Formula	Symmetry	Theory	Result
PtHfS₂Se₂	P2/m, No. 10	PBE+D3(BJ)	conventional cell volume 124.4 Å³; number of formula units Z 1
Al₂CoFe₄Ti	R3m, No. 160	DFT-r2SCAN	unit-cell volume (hexagonal axes, Z = 3) 297.6 Å³; volume per atom 12.40 Å³
AlGaSiO₅	P1̄, No. 2	DFT-r2SCAN	unit cell volume 307.5 Å³; number of formula units Z 4
Pb₃Ga₂Hf₆C₃	R3̄m, No. 166	DFT-r2SCAN	volume of the unit cell (hexagonal axes, 42 atoms) 799.3 Å³; volume per atom 19.03 Å³
orthorhombic perovskite silver niobate	Pbcm, No. 57	vdW-DF-cx	unit-cell volume 483.6 Å³; number of atoms in the cell 40
CaB₂TeO₆	P1, No. 1	DFT-r2SCAN	cell volume V (Z = 2) 253.4 Å³
RuKCl₆	F4̄3m, No. 216	r2SCAN+rVV10	conventional cell volume (32 atoms) 888.0 Å³
SrSc2Te4	Pnma	r2SCANh	conventional cell volume 870.0 Å³; number of atoms in the cell 28
TiV2C	I4/mmm	DFT-PBE	volume of the unit cell 99.44 Å³; number of atoms in the cell 8
cotunnite (lead chloride)	-	DFT-PBEsol	unit-cell volume (Z = 4) 307.6 Å³
cubic potassium bismuthide	-	r2SCAN+rVV10	cell volume 619.5 Å³; number of atoms in the cell 16; volume per atom 38.72 Å³
C₆H₁₂N₂S₄	P1̄, No. 2	rVV10	unit cell volume 254.6 Å³; number of formula units Z 1
InGaZnO4	Cm	DFT-PBEsol	volume of the conventional unit cell 163.9 Å³; number of atoms in the cell 14
AlGaCu	F4̄3m, No. 216	DFT (LDA)	cell volume 180.8 Å³; number of formula units Z 4; volume per atom 15.07 Å³
rhombohedral cesium germanium iodide	-	PET-OMAD-S (machine-learned potential)	unit-cell volume (hexagonal axes) 610.0 Å³; number of formula units Z 3
Ru2Co3Ag	P4/mmm	MACE-MPA-0 (machine-learned potential)	volume of the unit cell (Z = 1) 78.67 Å³; volume per atom 13.11 Å³